* CaLi4P2 (R-3m): LMBJ average electron effective mass 0.52 m_0
* Hf2ZrS3Se3 (R3): rev-vdW-DF2 average electron effective mass 0.53 m_0